First-principles data

| crystal | space group | case | functional | remark | result |
|---|---|---|---|---|---|
| monoclinic GaNa3S3 | P21/c | - | r2SCAN meta-GGA | without LO-TO splitting | highest Γ-point phonon frequency 393 1/cm |
| monoclinic NpCeSr2As4 | P2/m | - | r2SCAN+rVV10 | - | calculated Eg^dir 0.65 eV; calculated band gap in the presence of spin-orbit coupling 0.52 eV |
| NbSi5C6 | P3m1 | - | PET-OMAD-S (machine-learned potential) | - | lowest optical-branch frequency at the BZ center (negative for an imaginary mode) 29.44 1/cm |
| Ti4GaSn | P-6m2 | +1% biaxial strain in the (0001) plane, other dimensions held | DFT (PBEsol) | - | density of states within about 0.2 eV of the Fermi energy 1.046 states/eV per atom; energy difference ΔE with respect to the unstrained lattice 2.331 meV/atom; mean in-plane stress σ∥ (positive = tensile) 3.215 GPa |
| amorphous La2Hf2O7 | - | Si on Hf's site, mean over sites | HSE06 hybrid DFT | this method missed its lab check; a learned potential made the glass | vertical transition level (-2 → -1) relative to the valence band maximum 1.73 eV; vertical charge transition level below the CBM, charge -2 to -1 3.60 eV |
| tetragonal SnCa | I4/mmm | - | r2SCAN meta-GGA | - | calculated energy band gap 0.00 eV |
| orthorhombic Sn4Ag4Dy3 | Immm | - | r2SCAN meta-GGA | - | density 9.13 g/cm³ |
| tetragonal SnCrBiO6 | P42nm | calculated at 300 K | r2SCAN+U | - | lattice thermal conductivity 20 W/m·K; κ_lat without phonon-isotope scattering 21 W/m·K; lattice thermal conductivity κL for 100 nm grains 9.8 W/m·K; thermal diffusivity due to phonons 7.8 mm²/s; CV 2.62 MJ/(m³ K); anharmonic phonon linewidth as a percentage of phonon frequency (weighted by heat capacity) 0.84 |
| trigonal Au3RbSe2 | P-3m1 | hole carriers | HSE06+SOC | - | peak thermoelectric power factor per relaxation time at 300 K 6.1 ×10¹⁰ W/(m K² s); peak thermoelectric power factor per relaxation time at 600 K 18 ×10¹⁰ W/(m K² s); peak thermoelectric power factor per relaxation time at 900 K 33 ×10¹⁰ W/(m K² s) |
| Fm-3m LuS(100) on Fm-3m SrO(100) | - | - | r2SCAN+rVV10 | this method failed a lab check: work of separation | interfacial work of separation 1.30 J/m² |
| triclinic CuY3O6 | P-1 | hole carriers | r2SCAN+SOC | The undoped crystal's own electrons and holes change the coefficient by 10 μV/K or more up to 10¹⁸ per cm³ at 900 K, and the second set's often at heavier doping and lower temperature too. Those values hang on the gap, and on giving electrons and holes the same relaxation time. r2SCAN usually makes a gap too narrow. HSE06 gives these bands a gap of 2.26 eV | peak thermoelectric power factor per relaxation time at 300 K 21 ×10¹⁰ W/(m K² s); peak thermoelectric power factor per relaxation time at 600 K 32 ×10¹⁰ W/(m K² s); peak thermoelectric power factor per relaxation time at 900 K 39 ×10¹⁰ W/(m K² s) |
| cubic AgS2 | Pa-3 | - | DFT-LDA | - | density of states within about 0.4 eV of the Fermi energy 0.467 states/eV per atom |